Crystal, Space group, Case, Functional, Remark, Result
Pmc21 ScAlN2(010) [wurtzite (10-10)] on Fd-3m ZnRh2O4(110), -, -, r2SCAN+rVV10 with HSE06 band edges, -, band offset VBM(film) − VBM(substrate) -0.05 eV; band offset CBM(film) − CBM(substrate) 1.22 eV
HfTa2Ru, Immm, -, r²SCAN, "metallic, and in good metals electrons carry most of the heat", ratio of bulk to shear moduli (K/G) 2.06; compressional wave velocity 4.70 km/s; shear-wave speed cs 2.55 km/s; mean sound velocity vm 2.85 km/s; Debye temp. 327 K; glass limit of κ_lat 0.81 W/mK
cubic LaPt₄In, No. 216, "(110)-oriented surface, outermost layer LaPt₂In, subsurface 2 Pt", r²SCAN, -, WF 3.4 eV
monoclinic YAgGa, No. 12, -, r²SCAN, -, shear modulus μ 43 GPa; E-modulus 111 GPa
orthorhombic Hf₂TiNi₃, No. 59, -, r²SCAN, -, resistivity–mean free path product along the worst axis 35.5 ×10⁻¹⁶ Ω m²
rhombohedral Ca₂Au₉Sn, No. 166, -, r²SCAN, -, resistivity–mean free path product along the worst axis 24.2 ×10⁻¹⁶ Ω m²
tetragonal Cu₈PdPt, No. 83, -, optB88-vdW, -, calculated electronic band gap 0.0 eV
Ir3Cu, P4/mmm, "neutral Ir-on-Cu antisite, 32-atom cell, Cu-rich", r2SCAN+SOC, -, energy of formation 0.2 eV
orthorhombic Co₂CuSnGe, No. 51, -, r²SCAN, -, total spin moment M_spin with spin–orbit coupling (SOC) 1.09 μB per formula unit
monoclinic MoS₃, No. 11, (201)-oriented surface, r2SCAN+rVV10, -, WF 4.5 eV
rhombohedral ordered Hg₀.₄Zn₀.₆S₀.₆Te₀.₄, No. 160, -, r2SCAN+rVV10, -, formation energy from the elements -0.5 eV/atom
trigonal AgWSbO₆, No. 163, -, r²SCAN, -, maximum polar LO phonon wavenumber 688 cm-1
NaOs(PO4)2, C2/m, -, r²SCAN, -, cohesive energy per atom with spin-orbit coupling (SOC) 5.16 eV/atom
cubic Sr₂AlGeO₆, No. 225, -, r²SCAN, -, average volume per atom 11 A^3/atom
Sr2SiO3Cl2, I4/m, -, r²SCAN, -, r.m.s. amplitude of thermal vibration of Sr along the c-axis at T = 298 K 0.118 Å; root-mean-square displacement of strontium perpendicular to the c axis at 298 K 0.094 Å; r.m.s. amplitude of thermal vibration of Si along the c-axis at T = 298 K 0.081 Å; root-mean-square displacement of silicon perpendicular to the c axis at 298 K 0.072 Å; r.m.s. amplitude of thermal vibration of O along the c-axis at T = 298 K 0.102 Å; root-mean-square displacement of oxygen perpendicular to the c axis at 298 K 0.094 Å
monoclinic ordered Cd₀.₂₅Zn₀.₇₅Se, No. 4, (103̄)-oriented surface, r2SCAN+rVV10, -, E_surf 0.5 J/m²